DFT results

r2SCAN+rVV10 run on Rb2PaNp2S6 [#12] finished: E_coh = 5.27 eV/atom, crystallographic density Dx = 5.24 g/cm3, formation energy with SOC = -1.884 eV/atom
PBEsol run on V6NbMo [#38] finished: density of states within about 0.2 eV of the Fermi energy = 1.532 states/eV per atom, Hill-averaged shear modulus GH = 38.49 GPa, Young's modulus E in the Hill approximation = 108.6 GPa, Poisson's ratio from the Hill-averaged bulk and shear moduli = 0.411, isotropic aggregate VP = 5.845 km/s, transverse wave speed cT in a polycrystalline solid = 2.275 km/s
r²SCAN run on V12Co3Ni [#47] (remark: metallic, and in good metals electrons carry most of the heat) finished: bulk modulus divided by modulus of rigidity = 1.96, longitudinal acoustic velocity = 7.29 km/s, speed of sound (transverse waves) = 4.01 km/s, Debye sound velocity vD = 4.47 km/s, Debye characteristic temperature = 577 K, minimum lattice thermal conductivity = 1.6 W/(m·K)
r2SCAN+rVV10 run on CuGa2Te4 [#121] finished: crystallographic density Dx = 5.89 g/cm3, formation energy ΔEcp relative to the most competing phases = 39 meV atom⁻¹, E_coh = 3.17 eV/atom, DOS at EF = 0.48 per eV per atom
r²SCAN run on NASICON-type BaZr4(PO4)6, self-trapped hole (STH) finished: self-trapping energy = 1.08 eV, height of the level above the top of the valence band = 2.62 eV, strain energy of the distorted lattice = 1.54 eV
r2SCAN+U run on NiSnF6 [#148] finished: elastic constant C15 = -2.1 GPa
r²SCAN run on NaCa2RhO4 [#65] finished: number of electrons in occupied 4d states per Rh atom = 7.4, VBM-referenced center of mass of the occupied Rh 4d partial DOS = -2.40 eV, number of electrons in occupied 2p states per O atom = 5.2, VBM-referenced center of mass of the occupied O 2p partial DOS = -3.39 eV
HSE06 run on rhombohedral perovskite LaAlO3, complex of F on the O site and Si on the Al site (FO–SiAl) finished: E_bind (neutral defects, positive = bound) = -0.25 eV